Calculated properties

- Mg3RuRh2Sn3 (space group P-62m): PET-OMat-S (machine-learned potential) (remark: without LO-TO splitting) ω_max(Γ) 264 cm-1
- tetragonal YMg2Sn2 (space group P4/mmm, #123): r²SCAN Vzz(Sn) 10.6 ×10²¹ V/m², ηQ(Sn) 0.00